r²SCAN+rVV10 shifted to the HSE06 gap predicts that BaTbAgTe3 (Cmcm) has a n_a(589 nm) of 3.21, an index of refraction for b-polarized light (589 nm) of 3.20 and a refractive index along the c axis at 589 nm of 3.22. r²SCAN shifted to the HSE06 gap gives zircon-type LuAsO4 a refractive index perpendicular to the c axis at 589 nm of 1.81 and a refractive index along the c axis at 589 nm of 1.91.